DFT results

Q: What does r²SCAN give for Y6IrS5 (C2/m)?
A: The stiffness matrix element C11 is 142 GPa, the stiffness matrix element C12 is 42.4 GPa, the stiffness matrix element C13 is 50.9 GPa, the stiffness matrix element C22 is 141 GPa, the stiffness matrix element C23 is 52.0 GPa and the stiffness matrix element C33 is 130 GPa.

Q: What does r²SCAN give for Sr5Nb4O15 (P-3m1)?
A: The stiffness matrix element C11 is 251 GPa, the stiffness matrix element C12 is 89.2 GPa, the stiffness matrix element C13 is 78.4 GPa, the stiffness matrix element C33 is 204 GPa, the stiffness matrix element C44 is 37.3 GPa and the stiffness matrix element C14 is 10.1 GPa.